| Crystal | Space group | Theory | Result |
|---|---|---|---|
| tetragonal Ba2AgIn | P4/mmm | DFT-r2SCAN | volume of the unit cell 145.4 Å³; number of atoms in the cell 4 |
| trigonal Ti2S2SeTe | P3m1 | r2SCAN+D3(BJ) | volume of the unit cell 129.4 Å³; number of formula units Z 1 |